SrPdGeN (P4/nmm)
functional: DFT-r2SCAN
superconducting energy gap: 0.037 meV
London length λL: 68 nm
superconducting coherence length: 2400 nm
γ (with electron-phonon mass enhancement): 3.0 mJ/(K² mol of formula units)
N(EF) for both spins: 0.23 per eV per atom
unscreened plasma frequency: 3.4 eV

Zr₅Si₄ (P4₁2₁2)
functional: DFT-r2SCAN
superconducting energy gap: 0.028 meV
London length λL: 100 nm
superconducting coherence length: 1400 nm
γ (with electron-phonon mass enhancement): 15 mJ/(K² mol of formula units)
N(EF) for both spins: 0.53 per eV per atom
unscreened plasma frequency: 2.3 eV

Ta₄NiP (P4/mcc)
functional: PBEsol + SOC
superconducting energy gap: 0.29 meV
relative spread of the superconducting gap: 30 %
London length λL: 87 nm
superconducting coherence length: 110 nm
γ (with electron-phonon mass enhancement): 18 mJ/(K² mol of formula units)
N(EF) for both spins: 0.81 per eV per atom

CaNiGe₂ (Cmcm)
functional: DFT-r2SCAN
superconducting energy gap: 0.068 meV
London length λL: 48 nm
superconducting coherence length: 1400 nm
γ (with electron-phonon mass enhancement): 5.7 mJ/(K² mol of formula units)
N(EF) for both spins: 0.42 per eV per atom
unscreened plasma frequency: 4.9 eV